Computed values

Task: estimate the r²SCAN+rVV10 with HSE06 band edges result for a K3Sb(0001) (P63/mmc)/4H SiC(0001)A stack.
Answer: conduction band discontinuity ΔE_c (positive if higher in K3Sb) -2.03 eV

Q: What does r²SCAN shifted to the HSE06 gap give for Ba7Ir6O19 (space group C2/m)?
A: The refractive index n (λ → ∞) is 3.31, the high-frequency dielectric constant is 10.9, the index of refraction at 589 nm is 2.02, the optical birefringence (λ → ∞) is 1.539, the birefringence at 589 nm is 1.327 and the absorption threshold for vertical transitions at α = 1 μm⁻¹ is 1.11 eV.

Q: What does r²SCAN+rVV10 give for a-Ge42Te28S30 (at.%) (remark: a learned potential made the glass)?
A: The density ρ is 4.385 g/cc, the modulus of elasticity is 25.5 GPa, the mean number of nearest neighbours is 2.83, the average bond length d_avg is 2.473 Å and the formation energy is -0.0887 eV atom⁻¹.

Task: estimate the DFT (LDA) result for the (311) surface of L12 Ni3Fe (space group Pm-3m) (5.3 Å film).
Answer: magnetic moment per atom 1.23 μ_B/atom

Task: estimate the DFT (r2SCAN) result for NiAu3Sn6 (space group P21/c).
Answer: average partial charge on nickel by Bader partitioning -0.38 e, average partial charge on gold by Bader partitioning -0.83 e and average partial charge on tin by Bader partitioning 0.48 e

Q: What does DFT (r2SCAN) give for Si(111)/PdSi(001) heterointerface with B atoms occupying Si sites (1.3 x 10^14 cm^-2) (remark: the Fermi level reaches a band edge; an idealized interface; this method failed its lab check)?
A: The electron Schottky barrier height is 0.75 eV and the Schottky barrier height for holes is 0.03 eV.

Q: What does r²SCAN+rVV10 give for Sn(NH2)2F2 (space group C2/m)?
A: The nearest-neighbour bond length d(N–H) is 1.02 Å, the nearest-neighbour bond length d(H–F) is 1.84 Å and the nearest-neighbour bond length d(Sn–F) is 2.01 Å.

Q: What does DFT (r2SCAN) give for K2IrCl5·H2O (space group Pnma)?
A: The O quadrupolar coupling magnitude is 8.91 MHz, the highest nuclear quadrupole resonance frequency of oxygen is 2.59 MHz, the EFG tensor eigenvalue V_zz for H is 3.39 ×10²¹ V/m², the EFG asymmetry parameter η at the H site is 0.14, the H quadrupolar coupling magnitude is 0.234 MHz and the highest nuclear quadrupole resonance frequency of hydrogen is 0.183 MHz.

Task: estimate the r²SCAN+rVV10 result for BaTe(100) (Fm-3m)/GeO2(10-11) (P3121).
Answer: shortest nearest-neighbour distance across the interface 2.36 Å

Q: What does r²SCAN+rVV10 give for RuMo2Te4 (space group P1)?
A: The elastic stiffness C45 is 0.8 GPa, the elastic stiffness C46 is 0.8 GPa and the elastic stiffness C56 is -0.2 GPa.

Task: estimate the r²SCAN with HSE06 band edges result for Sm substituting for Mg in inverse spinel magnesium gallate (space group P4122) (growth conditions most conducive to defect formation) (remark: further charges may be stable).
Answer: E_form at the VBM (q = 0) 4.09 eV

Q: What does r²SCAN with HSE06 band edges give for Li on Ca's site in SrCa4O5 (space group C2/m) (site 4i at 0.4 0 0.6)?
A: The emission linewidth at 300 K for electron capture by the 0 charge state is 0.61 eV.

Task: estimate the DFT-PBEsol result for SrCd2O3 (space group Immm).
Answer: min. optical phonon freq. at Γ (imag. as negative) -130.5 1/cm

Q: What does r²SCAN+rVV10 give for NaBiGeCl6 (space group P42nm)?
A: The average partial charge on sodium by Bader partitioning is 0.88 e, the average partial charge on bismuth by Bader partitioning is 1.78 e, the average partial charge on germanium by Bader partitioning is 1.22 e and the average partial charge on chlorine by Bader partitioning is -0.65 e.

Q: What does r²SCAN+rVV10 shifted to the HSE06 gap give for Tl2SrThCl8 (space group Pmmm)?
A: The refractive index n (λ → ∞) is 1.88, the high-frequency dielectric constant is 3.55, the index of refraction at 589 nm is 1.93, the optical birefringence (λ → ∞) is 0.047, the birefringence at 589 nm is 0.055 and the constringence is 28.

Q: What does r²SCAN+rVV10 give for Rb2PbTh2Te6 (space group C2/m)?
A: The Rb a-axis RMS displacement at 298 K is 0.169 Å, the rms displacement u_rms of Rb along [010] at T = 298 K is 0.176 Å, the u_rms,∥c(Rb, 298 K) is 0.142 Å, the Pb a-axis RMS displacement at 298 K is 0.140 Å, the rms displacement u_rms of Pb along [010] at T = 298 K is 0.134 Å and the u_rms,∥c(Pb, 298 K) is 0.163 Å.